Within r²SCAN+rVV10, a triclinic Cd(H2PO3)2·H2O(1-10) slab (P-1) (terminated by H (out of HO), with H, O (out of HO) and O beneath) is found to have an average surface stress (fxx + fyy)/2 (positive in tension) of 0.2 N/m.
an orthorhombic CuTiSn2S5(010) slab (Cmc21) (Sn-terminated, with S, S, TiS and Sn beneath) was studied in r²SCAN+rVV10, where its average surface stress (fxx + fyy)/2 (positive in tension) equals 0.7 N/m.